Simulation summary

GeK2MgTe4 (#121); r2SCAN+rVV10; ρ_calc 4.37 g/cm3; energy above the lowest-energy combination of other phases -28 meV per atom; cohesive energy per atom 3.07 eV/atom
BaIr2Pd (#160); r²SCAN; atomic volume 23 Å^3/atom
Rh6Sb4Sc (#187); r²SCAN; plasma frequency ωp 2.33 eV; Fermi velocity vF (rms) 2.59 ×10⁵ m/s; λ × ρ0 26.4 ×10⁻¹⁶ Ω m²; minimum unscreened plasma frequency 2.19 eV; largest principal plasma frequency 2.57 eV; product of bulk resistivity and mean free path (ρ0λ) along the optimal axis 23.0 ×10⁻¹⁶ Ω m²
Al2GaNb (#119); r²SCAN; mean energy for a set of vacant lattice sites 1.67 eV
GeN2Sr (#122); r²SCAN; K/μ 1.95; speed of longitudinal sound waves 6.11 km s⁻¹; transverse acoustic velocity 3.37 km s⁻¹; mean acoustic wave velocity 3.76 km s⁻¹; θ_Debye 460 K; κph,min 1.2 W/mK
HfNbZn (Amm2); r²SCAN; B0 130 GPa
BaPbMnO4 (I4mm); HLE16; total magnetic moment per atom 0.0 Bohr magnetons per atom
Ba20IrO48Ru11 (#6), 193Ir Mössbauer spectrum; r²SCAN; chemical isomer shift of Ir relative to iridium metal -0.75 mm/s